First-principles data

Tl2PbUBr8 [P-1] / r2SCAN+U / thallium electric field gradient (V_zz): 13.2 ×10²¹ V/m² / electric field gradient asymmetry η at the thallium nucleus: 0.49 / lead electric field gradient (V_zz): -26.9 ×10²¹ V/m² / electric field gradient asymmetry η at the lead nucleus: 0.33